* Pd₂Hg(112̄2) (P3̄m1): r2SCAN+rVV10 work function 4.7 eV
* Tb2MgGe2 (P4/mbm), (110) surface, ending in half a plane of Mg over Tb: r²SCAN work function 3.4 eV
* V₆RuTl(210) (Pm3̄): r²SCAN work function 4.3 eV
* Lu₂OsAl₃(123̄2) (R3̄m): r²SCAN work function 3.8 eV
* PtSbAs(001) (P2₁3), 9.3 Å thick layer: r²SCAN work function 5.0 eV
* YPdSn (P-62m), (0001) surface, ending in Y3Pd over Pd2Sn3: r²SCAN work function 3.2 eV
* BaNi9P5 (P63/mmc), (10-11) surface, ending in 2 Ni over 2 P: r²SCAN work function 4.2 eV
* Pt₂BeGa₂(022̄1) (P3̄m1): PBEsol work function 4.5 eV
* Pd₂Ge(111) (I4/mmm): r²SCAN work function 4.7 eV
* HfMnGe(101) (Pnma): r²SCAN work function 3.8 eV
* Nb3WC4 (R-3m), (11-20) surface, 4.7 Å film: r2SCAN+SOC work function 4.2 eV
* NbCoAl(001) (Pnma), 10.9 Å thick layer: HSE06 work function 4.1 eV